DFT results

compound; space group; functional; result
trigonal In2ScN3; P3m1; r²SCAN; "cell volume (Z = 2) 182.8 Å³; volume per atom 15.23 Å³"
orthorhombic YSc4S5; Immm; r²SCAN; "unit-cell volume 368.0 Å³; number of atoms in the cell 20"
Mg7CoV8O16; P-1; HSE06; unit-cell volume (32 atoms) 307.5 Å³
monoclinic SmBi3O6; P21/c; r²SCAN; "unit cell volume 699.6 Å³; number of atoms in the cell 40"
rhombohedral GaSbSe2Te; R3m; PBE+D3(BJ); conventional cell volume (hexagonal axes, 15 atoms) 380.7 Å³
monoclinic Ga8Te2Se5S; Pm; MACE-MPA-0+D3(BJ) (machine-learned potential); "unit cell volume 411.1 Å³; number of formula units Z 1; volume per atom 25.70 Å³"
scheelite-type BaMoO4; I41/a; PET-OMAD-S (machine-learned potential); conventional cell volume (Z = 4) 394.9 Å³
hexagonal NbMn6P4; P-6m2; LDA; "unit cell volume 122.8 Å³; number of formula units Z 1"